{"compound": "SrLaNi2N2", "space_group": "P-4m2", "method": "DFT-PBEsol", "total magnetic moment [μB per formula unit]": 0.30}
{"compound": "PbRuS4", "space_group": "Cmmm", "method": "DFT-PBE", "net magnetic moment [μB per formula unit]": 0.00}
{"compound": "KNa2BiO4", "space_group": "P2/c", "method": "r²SCAN+rVV10", "magnetic moment per formula unit [μB]": 0.00}
{"compound": "Sr2V2O5", "space_group": "Pmmm", "method": "DFT-r2SCAN", "remark": "another spin order may be lower", "magnetic moment [μB per formula unit]": 2.75}
{"compound": "YAlO3", "space_group": "Pnma", "method": "DFT-PBE", "total magnetic moment per formula unit [μB]": 0.00}
{"compound": "CsLi3F4", "space_group": "P-62c", "method": "DFT-r2SCAN", "net magnetic moment [μB per formula unit]": 0.00}
{"compound": "NaVN2", "space_group": "Cmce", "method": "DFT-r2SCAN", "net moment per formula unit [μB]": 0.00}
{"compound": "NiIrSn2", "space_group": "Pnnm", "method": "r²SCAN+rVV10", "magnetic moment [μB per formula unit]": 0.00}